Simulation summary

MoMn3Pt12 in P4/mmm; DFT-r2SCAN; nearest neighbours (Mn–Pt) 2.73 Å; nearest neighbours (Mo–Pt) 2.75 Å; nearest neighbours (Pt–Pt) 2.75 Å